First-principles data

## pyrite palladium diselenide
PBEsol results
remark: doubtful: the k-mesh, or the interpolation on it, may be too coarse
mean linear thermal expansivity at 300 K: 7.149 10⁻⁶/K
Grüneisen γ(300 K): 1.092